{"compound": "Hg3Zn3SSe5", "space_group": "No. 156", "method": "PET-OMAD-S (machine-learned potential)", "conventional cell volume (Z = 1) [Å³]": 298.8, "volume per atom [Å³]": 24.90}